Calculated properties

r2SCAN+rVV10 gives amorphous silicon boron oxynitride (Si<sub>0.76</sub>B<sub>0.24</sub>O<sub>0.752</sub>N<sub>0.752</sub>) (remark: a learned potential made the glass) a mean Born charge (B) of 2.10 e, a mean Born charge (N) of -2.15 e, a mean Born charge (O) of -1.83 e and a mean Born charge (Si) of 3.28 e.
r2SCAN+rVV10 predicts that amorphous Ta<sub>0.7</sub>Hf<sub>0.22</sub>Nb<sub>0.08</sub>O<sub>2.39</sub> (remark: a learned potential made the glass) has a mean Born charge (Hf) of 5.44 e, a mean Born charge (Nb) of 5.77 e, a mean Born charge (O) of -2.46 e and a mean Born charge (Ta) of 5.98 e.
r2SCAN+rVV10 predicts that amorphous Sn<sub>0.78</sub>Al<sub>0.22</sub>O<sub>x</sub> (remark: a learned potential made the glass) has a mean Born charge (Al) of 2.96 e, a mean Born charge (O) of -2.03 e and a mean Born charge (Sn) of 4.09 e.
r2SCAN+rVV10 gives amorphous Si<sub>0.54</sub>Na<sub>0.3</sub>Zr<sub>0.16</sub>O<sub>1.55</sub> (remark: a learned potential made the glass) a mean Born charge (Na) of 1.10 e, a mean Born charge (O) of -1.77 e, a mean Born charge (Si) of 3.14 e and a mean Born charge (Zr) of 4.41 e.
r2SCAN+rVV10 predicts that amorphous In71Al22Zn7 oxide (remark: a learned potential made the glass) has a mean Born charge (Al) of 2.80 e, a mean Born charge (In) of 3.23 e, a mean Born charge (O) of -2.09 e and a mean Born charge (Zn) of 2.10 e.
r2SCAN+rVV10 gives amorphous zinc tin oxide (Sn/(Zn+Sn) = 0.29) (remark: a learned potential made the glass) a mean Born charge (O) of -2.07 e, a mean Born charge (Sn) of 3.94 e and a mean Born charge (Zn) of 2.16 e.
r2SCAN+rVV10 predicts that amorphous Si52Al36B12 oxide (remark: a learned potential made the glass) has a mean Born charge (Al) of 2.67 e, a mean Born charge (B) of 2.17 e, a mean Born charge (O) of -1.63 e and a mean Born charge (Si) of 3.17 e.
r2SCAN+rVV10 gives amorphous Ge24Sb19Se44S13 (remark: a learned potential made the glass) a mean Born charge (Ge) of 2.33 e, a mean Born charge (S) of -1.88 e, a mean Born charge (Sb) of 2.38 e and a mean Born charge (Se) of -1.71 e.
r2SCAN+rVV10 gives an amorphous solid of 70.0% TeO2, 20.0% WO3, 10.0% La2O3 by moles (remark: a learned potential made the glass) a mean Born charge (La) of 4.54 e, a mean Born charge (O) of -2.15 e, a mean Born charge (Te) of 4.20 e and a mean Born charge (W) of 5.46 e.
r2SCAN+rVV10 gives amorphous silicon zirconium barium oxynitride (Si<sub>0.66</sub>Zr<sub>0.22</sub>Ba<sub>0.12</sub>O<sub>0.481</sub>N<sub>0.933</sub>) (remark: a learned potential made the glass) a mean Born charge (Ba) of 2.81 e, a mean Born charge (N) of -2.59 e, a mean Born charge (O) of -2.19 e, a mean Born charge (Si) of 3.23 e and a mean Born charge (Zr) of 4.48 e.
r2SCAN+rVV10 gives amorphous Si57Ge29Ca14 oxide (remark: a learned potential made the glass) a mean Born charge (Ca) of 2.35 e, a mean Born charge (Ge) of 3.25 e, a mean Born charge (O) of -1.67 e and a mean Born charge (Si) of 3.18 e.
r2SCAN+rVV10 predicts that amorphous Ta<sub>0.62</sub>Si<sub>0.38</sub>O<sub>2.31</sub> (remark: a learned potential made the glass) has a mean Born charge (O) of -2.19 e, a mean Born charge (Si) of 3.87 e and a mean Born charge (Ta) of 5.83 e.